First-principles data

TaVN (space group P31m) by r²SCAN → unit cell volume 106.8 Å³, number of formula units Z 3
KIn$_4$ (space group I4/mmm) by BEEF-vdW → conventional cell volume 334.9 Å³, number of formula units Z 2, volume per atom 33.49 Å³
LiGeBO4 (space group I212121) by r²SCAN → unit-cell volume 247.5 Å³, number of formula units Z 4
Ba2ZrSnO6 (space group Fm-3m) by r²SCAN → volume of the conventional unit cell (Z = 4) 578.8 Å³
Cu$_3$Nb$_2$N$_3$S (space group Amm2) by r²SCAN+rVV10 → cell volume 204.7 Å³, number of formula units Z 2
Cs$_3$SeO$_4$F (space group I4/mcm) by GGA-PBEsol → cell volume V (36 atoms) 782.9 Å³, volume per atom 21.75 Å³
NbAu (space group Cmme) by r²SCAN+D3(BJ) → unit cell volume (8 atoms) 138.8 Å³
Ru$_3$WGe$_4$ (space group R3) by PET-OMat-S (machine-learned potential) → volume of the unit cell (hexagonal axes, Z = 3) 360.3 Å³